DFT results

crystal, symmetry, functional, result
Tl2InNpBr8, P2/m, r2SCAN+U, convex hull distance ΔE_hull 75 meV per atom; D_calc 5.18 g/cm³
Ir2ZnB2, I4/mmm, r2SCAN meta-GGA, position of the reflectivity dip 530 nm; dip reflectance 38 %
La2CoZnSb, P4/mmm, r2SCAN+rVV10, color coordinate L* 73; a* coordinate in CIELAB color space 3; CIELAB b* -1; C* value in CIELAB color space 3
HgZn2SeTe2, P3m1, Stillinger-Weber (force field), polycrystalline shear modulus in the Voigt-Reuss-Hill approximation 20.21 GPa; polycrystalline Young's modulus (Hill) 54.07 GPa; C11 78.44 GPa; C12 40.75 GPa; C13 41.68 GPa; C33 97.40 GPa